La2(HPO3)3 (space group Pnma) | r2SCAN | unit cell volume: 858.8 Å³ | number of formula units Z: 4
Ga4SnBi2Se (space group I-42m) | PBEsol | unit cell volume: 466.1 Å³ | number of formula units Z: 2